[r2SCAN + SOC] Au2F6Pt [P21/c] (remark: The undoped crystal's own electrons and holes change the coefficient by 10 μV/K or more up to 10¹⁹ per cm³ at 600 K and up to 10²⁰ at 900 K, and the second set's often at heavier doping and lower temperature too. Those values hang on the gap, and on giving electrons and holes the same relaxation time. r2SCAN usually makes a gap too narrow. HSE06 gives these bands a gap of 1.52 eV): zero-doping Seebeck coefficient at room temperature in the third most conductive principal direction = -419 uV/K, zero-doping Seebeck coefficient at 600 K in the third most conductive principal direction = -177 uV/K, zero-doping Seebeck coefficient at 900 K in the third most conductive principal direction = -163 uV/K
[r2SCAN + SOC] wurtzite AlSb [P63mc] (remark: The undoped crystal's own electrons and holes change the coefficient by 10 μV/K or more up to 10¹⁸ per cm³ at 900 K, and the second set's often at heavier doping and lower temperature too. Those values hang on the gap, and on giving electrons and holes the same relaxation time. r2SCAN usually makes a gap too narrow. HSE06 gives these bands a gap of 1.42 eV): Seebeck coefficient S of the undoped material at 900 K = -284 uV/K
[r2SCAN + SOC] Ag2HgI2S [Cmc21]: Sa (undoped, 900 K) = -735 uV/K, undoped thermopower at 900 K with ∇T along b = -721 uV/K, thermopower S (undoped, c direction, 900 K) = -795 uV/K
[HSE06 + SOC] Hg2P4SiSn [I-4]: Seebeck coefficient S of the undoped material at 900 K = -428 uV/K
[r2SCAN + SOC] Ca3PbH2 [Cmcm] (remark: The undoped crystal's own electrons and holes change the coefficient by 10 μV/K or more up to 10¹⁸ per cm³ at 300 K, up to 10¹⁹ at 600 K and up to 10²⁰ at 900 K, and the second set's often at heavier doping and lower temperature too. Those values, of which some even have their sign reversed, hang on the gap, and on giving electrons and holes the same relaxation time. r2SCAN usually makes a gap too narrow. HSE06 gives these bands a gap of 0.26 eV): Seebeck coefficient S of the undoped material at room temperature = -62 uV/K, Seebeck coefficient S of the undoped material at 600 K = -77 uV/K, Seebeck coefficient S of the undoped material at 900 K = -103 uV/K
[r2SCAN + SOC] Bi2O7Sr2 [Imma] (remark: The undoped crystal's own electrons and holes change the coefficient by 10 μV/K or more up to 10¹⁸ per cm³ at 600 K and up to 10¹⁹ at 900 K, and the second set's often at heavier doping and lower temperature too. Those values, of which some even have their sign reversed, hang on the gap, and on giving electrons and holes the same relaxation time. r2SCAN usually makes a gap too narrow. HSE06 gives these bands a gap of 1.71 eV): Seebeck coefficient S of the undoped material at 600 K = -555 uV/K, Seebeck coefficient S of the undoped material at 900 K = -394 uV/K
[r2SCAN + SOC] Ba3CaGe2 [Ibam] (remark: The undoped crystal's own electrons and holes change the coefficient by 10 μV/K or more up to 10¹⁸ per cm³ at 300 K, up to 10¹⁹ at 600 K and up to 10²⁰ at 900 K, and the second set's often at heavier doping and lower temperature too. Those values, of which some even have their sign reversed, hang on the gap, and on giving electrons and holes the same relaxation time. r2SCAN usually makes a gap too narrow. HSE06 gives these bands a gap of 0.33 eV): thermopower S (undoped, c direction, 300 K) = -124 uV/K, thermopower S (undoped, c direction, 600 K) = -96 uV/K, thermopower S (undoped, c direction, 900 K) = -78 uV/K
[r2SCAN + SOC] BiIn3S4 [Cc] (remark: The undoped crystal's own electrons and holes change the coefficient by 10 μV/K or more up to 10¹⁸ per cm³ at 600 K and up to 10¹⁹ at 900 K, and the second set's often at heavier doping and lower temperature too. Those values, of which some even have their sign reversed, hang on the gap, and on giving electrons and holes the same relaxation time. r2SCAN usually makes a gap too narrow. HSE06 gives these bands a gap of 1.05 eV): Seebeck coefficient along the maximum-conductivity direction at zero doping and T = 600 K = -579 uV/K, Seebeck coefficient along the maximum-conductivity direction at zero doping and T = 900 K = -420 uV/K, thermopower S at 600 K (undoped, direction of second-highest electrical conductivity) = -495 uV/K, thermopower S at 900 K (undoped, direction of second-highest electrical conductivity) = -380 uV/K, zero-doping Seebeck coefficient at 600 K in the third most conductive principal direction = -562 uV/K, zero-doping Seebeck coefficient at 900 K in the third most conductive principal direction = -413 uV/K
[r2SCAN + SOC] HoAgTe2 [P-421m] (remark: The undoped crystal's own electrons and holes change the coefficient by 10 μV/K or more up to 10¹⁸ per cm³ at 900 K, and the second set's often at heavier doping and lower temperature too. Those values hang on the gap, and on giving electrons and holes the same relaxation time. r2SCAN usually makes a gap too narrow. In the DFT code and without spin-orbit coupling, HSE06 gives these bands a gap of 1.42 eV): Sa (undoped, 600 K) = 414 uV/K, Sa (undoped, 900 K) = 282 uV/K, thermopower S (undoped, c direction, 600 K) = -245 uV/K, thermopower S (undoped, c direction, 900 K) = -204 uV/K
[r2SCAN + SOC] ordered GeTe0.5Se0.5 [Pm] (remark: The undoped crystal's own electrons and holes change the coefficient by 10 μV/K or more up to 10¹⁸ per cm³ at 300 K, up to 10¹⁹ at 600 K and up to 10²⁰ at 900 K, and the second set's often at heavier doping and lower temperature too. Those values hang on the gap, and on giving electrons and holes the same relaxation time. r2SCAN usually makes a gap too narrow. HSE06 gives these bands a gap of 0.11 eV): Seebeck coefficient S of the undoped material at room temperature = 7 uV/K, Seebeck coefficient S of the undoped material at 600 K = 41 uV/K, Seebeck coefficient S of the undoped material at 900 K = 52 uV/K
[HSE06 + SOC] As4Be2GeSn [I-4]: Sa (undoped, 600 K) = -110 uV/K, Sa (undoped, 900 K) = -72 uV/K, thermopower S (undoped, c direction, 600 K) = 433 uV/K, thermopower S (undoped, c direction, 900 K) = 294 uV/K
[r2SCAN + SOC] 2H-germanium (remark: The undoped crystal's own electrons and holes change the coefficient by 10 μV/K or more up to 10¹⁹ per cm³ at 300 K, up to 10¹⁹ at 600 K and up to 10²⁰ at 900 K, and the second set's often at heavier doping and lower temperature too. Those values, of which some even have their sign reversed, hang on the gap, and on giving electrons and holes the same relaxation time. r2SCAN can close a real gap. HSE06 gives these bands a gap of 0.29 eV): Seebeck coefficient S of the undoped material at room temperature = -78 uV/K, Seebeck coefficient S of the undoped material at 600 K = -110 uV/K, Seebeck coefficient S of the undoped material at 900 K = -141 uV/K
[HSE06 + SOC] alpha-titanium aluminum carbide 312: Seebeck coefficient S of the undoped material at room temperature = 8 uV/K, Seebeck coefficient S of the undoped material at 600 K = 10 uV/K, Seebeck coefficient S of the undoped material at 900 K = 12 uV/K
[HSE06 + SOC] Ba3N2Sb2Sr3 [P63/mmc]: thermopower S (undoped, c direction, 600 K) = 271 uV/K, thermopower S (undoped, c direction, 900 K) = 184 uV/K
[HSE06 + SOC] As4HfNi4Ti2 [Pm]: Seebeck coefficient along the maximum-conductivity direction at zero doping and T = 300 K = 16 uV/K, Seebeck coefficient along the maximum-conductivity direction at zero doping and T = 600 K = 32 uV/K, Seebeck coefficient along the maximum-conductivity direction at zero doping and T = 900 K = 43 uV/K, thermopower S at room temperature (undoped, direction of second-highest electrical conductivity) = -25 uV/K, thermopower S at 600 K (undoped, direction of second-highest electrical conductivity) = -42 uV/K, thermopower S at 900 K (undoped, direction of second-highest electrical conductivity) = -54 uV/K
[r2SCAN + SOC] AlP3Si [Pnma] (remark: The undoped crystal's own electrons and holes change the coefficient by 10 μV/K or more up to 10¹⁸ per cm³ at 600 K and up to 10¹⁹ at 900 K, and the second set's often at heavier doping and lower temperature too. Those values hang on the gap, and on giving electrons and holes the same relaxation time. r2SCAN usually makes a gap too narrow. HSE06 gives these bands a gap of 0.87 eV): Seebeck coefficient S of the undoped material at room temperature = -156 uV/K, Seebeck coefficient S of the undoped material at 600 K = -76 uV/K, Seebeck coefficient S of the undoped material at 900 K = -52 uV/K
[r2SCAN + SOC] S6Sc3Y [P21/m] (remark: The undoped crystal's own electrons and holes change the coefficient by 10 μV/K or more up to 10¹⁸ per cm³ at 900 K, and the second set's often at heavier doping and lower temperature too. Those values hang on the gap, and on giving electrons and holes the same relaxation time. r2SCAN usually makes a gap too narrow. HSE06 gives these bands a gap of 1.55 eV): Seebeck coefficient S of the undoped material at 600 K = 124 uV/K, Seebeck coefficient S of the undoped material at 900 K = 71 uV/K
[r2SCAN + SOC] BiLaS3 [P21/m] (remark: The undoped crystal's own electrons and holes change the coefficient by 10 μV/K or more up to 10¹⁸ per cm³ at 900 K, and the second set's often at heavier doping and lower temperature too. Those values hang on the gap, and on giving electrons and holes the same relaxation time. r2SCAN usually makes a gap too narrow. HSE06 gives these bands a gap of 1.32 eV): Seebeck coefficient S of the undoped material at 600 K = -360 uV/K, Seebeck coefficient S of the undoped material at 900 K = -214 uV/K
[HSE06 + SOC] half-Heusler HfPdSn [F-43m]: Seebeck coefficient S of the undoped material at room temperature = -175 uV/K, Seebeck coefficient S of the undoped material at 600 K = -85 uV/K, Seebeck coefficient S of the undoped material at 900 K = -56 uV/K
[HSE06 + SOC] BaMg5Sb4 [P-3m1]: Sa (undoped, 600 K) = -426 uV/K, Sa (undoped, 900 K) = -327 uV/K, thermopower S (undoped, c direction, 600 K) = 317 uV/K, thermopower S (undoped, c direction, 900 K) = 172 uV/K
[r2SCAN + SOC] BaBiFSe2 [P4/nmm] (remark: The undoped crystal's own electrons and holes change the coefficient by 10 μV/K or more up to 10¹⁹ per cm³ at 600 K and up to 10²⁰ at 900 K, and the second set's often at heavier doping and lower temperature too. Those values, of which some even have their sign reversed, hang on the gap, and on giving electrons and holes the same relaxation time. r2SCAN usually makes a gap too narrow. HSE06 gives these bands a gap of 0.54 eV): Sa (undoped, 300 K) = -420 uV/K, Sa (undoped, 600 K) = -298 uV/K, Sa (undoped, 900 K) = -235 uV/K, thermopower S (undoped, c direction, 300 K) = 655 uV/K, thermopower S (undoped, c direction, 600 K) = 556 uV/K, thermopower S (undoped, c direction, 900 K) = 456 uV/K
[HSE06 + SOC] Al2SiTe [I-42d]: Seebeck coefficient S of the undoped material at 900 K = -107 uV/K
[r2SCAN + SOC] CuGaSTe [Cc] (remark: The undoped crystal's own electrons and holes change the coefficient by 10 μV/K or more up to 10¹⁸ per cm³ at 900 K, and the second set's often at heavier doping and lower temperature too. Those values hang on the gap, and on giving electrons and holes the same relaxation time. r2SCAN usually makes a gap too narrow. HSE06 gives these bands a gap of 1.55 eV): Seebeck coefficient S of the undoped material at 600 K = -485 uV/K, Seebeck coefficient S of the undoped material at 900 K = -340 uV/K
[r2SCAN + SOC] AgGaSnTe4 [I-4] (remark: The undoped crystal's own electrons and holes change the coefficient by 10 μV/K or more up to 10¹⁹ per cm³ at 900 K, and the second set's often at heavier doping and lower temperature too. Those values hang on the gap, and on giving electrons and holes the same relaxation time. r2SCAN usually makes a gap too narrow. HSE06 gives these bands a gap of 0.96 eV): Seebeck coefficient S of the undoped material at room temperature = 178 uV/K, Seebeck coefficient S of the undoped material at 600 K = -1 uV/K, Seebeck coefficient S of the undoped material at 900 K = -10 uV/K